Calculated properties

We ran GGA-PBE on ordered Ta0.5Nb0.5N in P4/mmm and found that its cell volume is 43.13 Å³, its number of atoms in the cell is 4 and its volume per atom is 10.78 Å³.
When InRh2VNb in I4mm is calculated with HSE, the cell volume (Z = 2) is 156.9 Å³.